Computed values

Crystal & Theory & Log10 of the holes per cm³ & Log10 of the solubility per cm³ & Supersaturation [eV] \\
\hline
BAs with 15% BP, doped with 10^19 cm⁻³ Be, grown at 900 °C with anion share 0.5 & VASP (PBEsol) & 19.00 & 19.77 & -0.333 \\